[Boltzmann equation in r2SCAN+rVV10, with Po's mass set to 127.6] rhombohedral ScSbPo3 (R3m), temperature: 300, mass of: Po, mass: 127.6: wave-like tunneling fraction of the lattice thermal conductivity at 300 K from the Boltzmann transport equation in r2SCAN with the mass of one element altered = 2.60 %, four-phonon contribution to the total scattering rate of heat-carrying phonons at 300 K with one element's mass modified (BTE, r2SCAN) = 10.1 %, phonon MFP at 50% κL accumulation at 300 K from the r2SCAN BTE with the atomic mass of one element modified = 20.6 nm, BTE-calculated LTC along the a axis at 300 K using r2SCAN with one element assigned a different mass = 2.85 W/m·K, κL along b at 300 K (r2SCAN, phonon BTE, modified mass for one element) = 2.85 W/m·K, κph ∥ c (300 K, phonon BTE, DFT-r2SCAN, modified mass for one element) = 1.15 W/m·K
[Boltzmann equation in r2SCAN, with Y's mass set to 175] rhombohedral Ca2Y3In3Te8 (R-3m), temperature: 300, mass of: Y, mass: 175.0: wave-like tunneling fraction of the lattice thermal conductivity at 300 K from the Boltzmann transport equation in r2SCAN with the mass of one element altered = 14.29 %, four-phonon contribution to the total scattering rate of heat-carrying phonons at 300 K with one element's mass modified (BTE, r2SCAN) = 11.6 %, phonon MFP at 50% κL accumulation at 300 K from the r2SCAN BTE with the atomic mass of one element modified = 18.4 nm, BTE-calculated LTC along the a axis at 300 K using r2SCAN with one element assigned a different mass = 1.41 W/m·K, κL along b at 300 K (r2SCAN, phonon BTE, modified mass for one element) = 1.41 W/m·K, κph ∥ c (300 K, phonon BTE, DFT-r2SCAN, modified mass for one element) = 1.39 W/m·K